Simulation summary

Within r²SCAN+U, tetragonal CoO$_4$Sb$_2$ [P4$_2$/m, No. 84] is found to have an ω$_{max}$ of 734 cm⁻¹, a first moment of the normalized phonon density of states of 313 cm⁻¹, a Debye temperature from the first moment of the phonon density of states of 600 K, a max. phononic bandgap width of 44 cm⁻¹, a zero-point energy of 58.1 meV atom⁻¹ and a specific isochoric heat capacity c$_v$ at T = 298 K of 0.382 kJ/(kg K).
Within DFT-r2SCAN, tetragonal Ga$_3$LaPd [I4mm, No. 107] (remark: metallic, and in good metals electrons carry most of the heat) is found to have a ratio of bulk modulus to shear modulus of 2.28, a longitudinal elastic wave velocity (v$_l$) of 4.35 km/s, a transverse wave speed c$_T$ of 2.29 km/s, a mean acoustic wave velocity of 2.56 km/s, a θ$_D$ of 281 K and a minimum lattice thermal conductivity of 0.67 W m⁻¹ K⁻¹.
monoclinic C$_{10}$H$_{24}$N$_2$O$_2$ [P2$_1$, No. 4] was studied in r²SCAN+rVV10, where its G equals 6.3 GPa, its elastic modulus (E) equals 16.3 GPa, its Poisson's ratio equals 0.29, its ρ equals 1.21 g cm⁻³, its inverse volume compressibility equals 12.5 GPa and its A$_U$ equals 1.2.
Within r²SCAN+D3(BJ), yttrium hafnate pyrochlore is found to have an atomic volume of 12.9 Å³ per atom.